With r2SCAN+U shifted to the HSE06 gap, we obtain for BiCaMnO5 [P2_1/c] a static refractive index n(0) of 2.09, an electronic part of the relative permittivity (εel) of 4.37, a refractive index at a wavelength of 589 nm of 2.20, an optical birefringence (λ → ∞) of 0.126, a double refraction for 589 nm light of 0.188 and a direct-transition absorption onset at α = 1 × 10⁴ cm⁻¹ of 2.74 eV.
With r2SCAN+rVV10 shifted to the HSE06 gap, we obtain for AlPS4 [P21/c] a static refractive index n(0) of 2.18, an electronic part of the relative permittivity (εel) of 4.77, a refractive index at a wavelength of 589 nm of 2.26, an optical birefringence (λ → ∞) of 0.102, a double refraction for 589 nm light of 0.117 and an Abbe number Vd of 21.
With r2SCAN+rVV10 shifted to the HSE06 gap, we obtain for C16H20CuMo6N6O22 [P-1] a static refractive index n(0) of 1.89, an electronic part of the relative permittivity (εel) of 3.58, a refractive index at a wavelength of 589 nm of 1.93, an optical birefringence (λ → ∞) of 0.220, a double refraction for 589 nm light of 0.236 and an Abbe number Vd of 35.
Calculations on AlCl4HgNa [P2_1/m] with r2SCAN+rVV10 shifted to the HSE06 gap yield a static refractive index n(0) of 1.74, an electronic part of the relative permittivity (εel) of 3.04, a refractive index at a wavelength of 589 nm of 1.79, an optical birefringence (λ → ∞) of 0.027, a double refraction for 589 nm light of 0.040 and an Abbe number Vd of 23.
Calculations on PbSe4SnSr2 [P2/m] with r2SCAN+rVV10 shifted to the HSE06 gap yield a static refractive index n(0) of 2.83, an electronic part of the relative permittivity (εel) of 7.99, a refractive index at a wavelength of 589 nm of 3.19, an optical birefringence (λ → ∞) of 0.047, a double refraction for 589 nm light of 0.091 and a direct-transition absorption onset at α = 1 × 10⁴ cm⁻¹ of 2.22 eV.
With r2SCAN+U shifted to the HSE06 gap, we obtain for K2CoCl2F2 [C2/m] a static refractive index n(0) of 1.59, an electronic part of the relative permittivity (εel) of 2.52, a refractive index at a wavelength of 589 nm of 1.60, an optical birefringence (λ → ∞) of 0.056, a double refraction for 589 nm light of 0.061 and an Abbe number Vd of 53.
Calculations on ordered Cd0.6Zn0.4Te0.2Se0.8 [Imm2] with r2SCAN+rVV10 shifted to the HSE06 gap yield a static refractive index n(0) of 2.57, an electronic part of the relative permittivity (εel) of 6.58, a refractive index at a wavelength of 589 nm of 2.80, an optical birefringence (λ → ∞) of 0.045, a double refraction for 589 nm light of 0.159 and a direct-transition absorption onset at α = 1 × 10⁴ cm⁻¹ of 1.73 eV.
Calculations on Cs3Mg2PuCl9 [P-3m1] with r2SCAN+rVV10 shifted to the HSE06 gap yield a static refractive index n(0) of 1.79, an electronic part of the relative permittivity (εel) of 3.19, a refractive index at a wavelength of 589 nm of 1.98, an optical birefringence (λ → ∞) of 0.013, a double refraction for 589 nm light of 0.139 and a direct-transition absorption onset at α = 1 × 10⁴ cm⁻¹ of 1.72 eV.
Calculations on O8P2SrV [C2/m] with r2SCAN+U shifted to the HSE06 gap yield a static refractive index n(0) of 1.82, an electronic part of the relative permittivity (εel) of 3.31, a refractive index at a wavelength of 589 nm of 1.87, an optical birefringence (λ → ∞) of 0.141, a double refraction for 589 nm light of 0.173 and an Abbe number Vd of 21.
With r2SCAN+rVV10 shifted to the HSE06 gap, we obtain for CsFI2Pb [P4/mmm] a static refractive index n(0) of 2.14, an electronic part of the relative permittivity (εel) of 4.60, a refractive index at a wavelength of 589 nm of 2.41, an optical birefringence (λ → ∞) of 0.463, a double refraction for 589 nm light of 0.762 and a direct-transition absorption onset at α = 1 × 10⁴ cm⁻¹ of 2.22 eV.
With r2SCAN+rVV10 shifted to the HSE06 gap, we obtain for AtCl5K6 [C2/m] a static refractive index n(0) of 1.61, an electronic part of the relative permittivity (εel) of 2.58, a refractive index at a wavelength of 589 nm of 1.63, an optical birefringence (λ → ∞) of 0.002, a double refraction for 589 nm light of 0.002 and an Abbe number Vd of 38.
With r2SCAN shifted to the HSE06 gap, we obtain for Ag2Bi2PdO6 [C2/m] a static refractive index n(0) of 2.58, an electronic part of the relative permittivity (εel) of 6.64, a refractive index at a wavelength of 589 nm of 3.06, an optical birefringence (λ → ∞) of 0.254, a double refraction for 589 nm light of 0.938 and a direct-transition absorption onset at α = 1 × 10⁴ cm⁻¹ of 1.67 eV.
Calculations on O6PdV2 [C2/m] with r2SCAN shifted to the HSE06 gap yield a static refractive index n(0) of 2.88, an electronic part of the relative permittivity (εel) of 8.27, a refractive index at a wavelength of 589 nm of 3.04, an optical birefringence (λ → ∞) of 0.377, a double refraction for 589 nm light of 0.763 and a direct-transition absorption onset at α = 1 × 10⁴ cm⁻¹ of 1.78 eV.
With r2SCAN shifted to the HSE06 gap, we obtain for AlDy3NiS7 [P6_3] a static refractive index n(0) of 2.46, an electronic part of the relative permittivity (εel) of 6.06, a refractive index at a wavelength of 589 nm of 2.59, an optical birefringence (λ → ∞) of 0.031, a double refraction for 589 nm light of 0.058 and an Abbe number Vd of 14.
With r2SCAN shifted to the HSE06 gap, we obtain for Ca2Sn [Pnma] a static refractive index n(0) of 3.80, an electronic part of the relative permittivity (εel) of 14.4, a refractive index at a wavelength of 589 nm of 4.40, an optical birefringence (λ → ∞) of 0.152, a double refraction for 589 nm light of 1.444 and a direct-transition absorption onset at α = 1 × 10⁴ cm⁻¹ of 1.11 eV.
Calculations on C16H16N2O2S [P-1] with r2SCAN+rVV10 shifted to the HSE06 gap yield a static refractive index n(0) of 1.85, an electronic part of the relative permittivity (εel) of 3.42, a refractive index at a wavelength of 589 nm of 1.93, an optical birefringence (λ → ∞) of 0.440, a double refraction for 589 nm light of 0.531 and an Abbe number Vd of 13.